hexagonal cesium magnesium iodide [P63/mmc]
functional: r2SCAN+rVV10
enthalpy of formation: -1.48 eV per atom

tetragonal Ag2CdSnS4 [I-42m]
functional: DFT-LDA
enthalpy of formation: -0.41 eV per atom
experimental value: Ag2CdSnS4 (phase not stated): formation enthalpy = -383.3 kJ/mol (298 K)

trigonal BaCaAu2Zn2 [P-3m1]
functional: r2SCAN meta-GGA
enthalpy of formation: -0.62 eV per atom

monoclinic Ta2CrWN2 [P21/m]
functional: DFT (PBEsol)
enthalpy of formation: -0.87 eV per atom

monoclinic Sr2Pt(OH)2S2 [C2/m]
functional: r2SCAN meta-GGA
enthalpy of formation: -1.73 eV per atom

monoclinic ZrTa7C4 [Pm]
functional: rev-vdW-DF2
remark: doubtful: it includes the strain energy of another functional's geometry
enthalpy of formation: -0.62 eV per atom

tetragonal LaY2ScO [P4/mmm]
functional: r2SCAN meta-GGA
enthalpy of formation: -1.21 eV per atom

triclinic IrTa2O7 [P1]
functional: r2SCAN+rVV10
enthalpy of formation: -2.38 eV per atom

rhombohedral HoMg2Co9 [R-3m]
functional: r2SCAN meta-GGA
enthalpy of formation: -0.05 eV per atom

Al2AsSbO8 [Cmmm]
functional: MACE-MPA-0 (machine-learned potential)
enthalpy of formation: -2.17 eV per atom

tetragonal Cu7Be6 [P4/m]
functional: r2SCAN meta-GGA
enthalpy of formation: -0.10 eV per atom

orthorhombic CrAu2 [Pnma]
functional: vdW-DF
remark: not the ground state; doubtful: it includes the strain energy of another functional's geometry
enthalpy of formation: 0.19 eV per atom

tetragonal Ag2MgSiS4 [I-42m]
functional: r2SCAN meta-GGA
enthalpy of formation: -0.76 eV per atom

MgY2Li [P4mm]
functional: HSE06 hybrid DFT
remark: doubtful: it includes the strain energy of another functional's geometry
enthalpy of formation: 0.01 eV per atom

Sr4Y3Sc5O16 [Pm]
functional: DFT (PBEsol)
enthalpy of formation: -3.42 eV per atom

tetragonal zinc silicate [I-42m]
functional: DFT-LDA
remark: doubtful: it includes the strain energy of another functional's geometry
enthalpy of formation: -2.27 eV per atom
experimental value: Zn2SiO4 (R-3): formation enthalpy = -1636.7 kJ/mol, or -2.4233 eV/atom (298 K)

orthorhombic Sc4BiTe3 [Pmmm]
functional: r2SCAN meta-GGA
enthalpy of formation: -1.18 eV per atom

rhombohedral Y4PdAu2Zn [R-3m]
functional: DFT (PBEsol)
enthalpy of formation: -0.74 eV per atom

triclinic Mg5ZnS2Se2Te2 [P1]
functional: DFT (PBEsol)
enthalpy of formation: -1.03 eV per atom

orthorhombic Y2Pt3Si5 [Ibam]
functional: r2SCAN meta-GGA
enthalpy of formation: -1.02 eV per atom

cubic LaAg3O4 [Pm-3n]
functional: MS1
remark: doubtful: it includes the strain energy of another functional's geometry
enthalpy of formation: -1.16 eV per atom

triclinic PtAuF6 [P-1]
functional: r2SCAN meta-GGA
enthalpy of formation: -1.31 eV per atom

hexagonal Sr3As2P [P-62m]
functional: DFT-LDA
remark: doubtful: it includes the strain energy of another functional's geometry
enthalpy of formation: -1.17 eV per atom

foordite (tin niobate)
functional: HSE06, corrected for spin-orbit coupling
enthalpy of formation: -2.43 eV per atom

SrYO2 [P21/m]
functional: r2SCAN meta-GGA
enthalpy of formation: -3.03 eV per atom

orthorhombic Al2Te2Se [Imm2]
functional: r2SCAN+rVV10
enthalpy of formation: -0.67 eV per atom

trigonal K6O2Te [P-31m]
functional: DFT-LDA
enthalpy of formation: -1.20 eV per atom

tetragonal Y2Co2Se5 [P42/nmc]
functional: r2SCAN+rVV10
enthalpy of formation: -1.31 eV per atom

cubic SnNiSb [F-43m]
functional: HSE06 hybrid DFT
remark: doubtful: it includes the strain energy of another functional's geometry
enthalpy of formation: -0.11 eV per atom

orthorhombic Ta2Pd [Fmmm]
functional: optB88-vdW
enthalpy of formation: -0.24 eV per atom

Ba7Br2Cl12 [P-6]
functional: r2SCAN+rVV10
enthalpy of formation: -2.94 eV per atom

orthorhombic PbAl2O5 [Cmcm]
functional: r2SCAN meta-GGA
enthalpy of formation: -2.31 eV per atom